Computed values

When the cubic InP(110)/cubic CuBr(110) interface is calculated with HSE (remark: not checked against measurements), the barrier height for holes going from InP to CuBr is 0.06 eV and the barrier height for electrons going from CuBr to InP is -0.73 eV.

We ran r²SCAN+rVV10 with HSE06 band edges on the trigonal Ge₂Sb₂Te₅(0001)/hexagonal MoTe₂(0001) interface and found that its barrier height for holes going from Ge₂Sb₂Te₅ to MoTe₂ is 0.64 eV and its barrier height for electrons going from MoTe₂ to Ge₂Sb₂Te₅ is -0.24 eV.

We ran r²SCAN+rVV10 with HSE06 band edges on Ama2 Sr2SnS4(100) on P42/mnm GeO2(100) and found that its barrier height for holes going from Sr₂SnS₄ to GeO₂ is 3.41 eV and its barrier height for electrons going from GeO₂ to Sr₂SnS₄ is 3.25 eV.

When P-4m2 AlInAs2(100) [zincblende (110)] on I-42d CuInSe2(110) is calculated with r²SCAN+rVV10 with dielectric-dependent hybrid r²SCAN band edges (remark: not checked against measurements), the barrier height for holes going from AlInAs₂ to CuInSe₂ is 0.08 eV and the barrier height for electrons going from CuInSe₂ to AlInAs₂ is 0.90 eV.